Ba2LaCu2NbO8 in I4/mcm, tetragonal was studied in r²SCAN (remark: has imaginary modes), where its most imaginary phonon frequency equals -82 cm-1 and its highest phonon frequency equals 856 cm-1.
pseudobrookite-type Ga2TiO5 was studied in r²SCAN (remark: has imaginary modes), where its most imaginary phonon frequency equals -22 cm-1, its highest phonon frequency equals 871 cm-1 and its highest longitudinal phonon frequency at gamma equals 867 cm-1.
Within r²SCAN+rVV10, lithium hypophosphite in C2/m, monoclinic (remark: has imaginary modes) is found to have a most imaginary phonon frequency of -85 cm-1 and a highest phonon frequency of 2408 cm-1.
NiV3S6 in P-1, triclinic was studied in r²SCAN (remark: has imaginary modes), where its most imaginary phonon frequency equals -148 cm-1 and its highest phonon frequency equals 391 cm-1.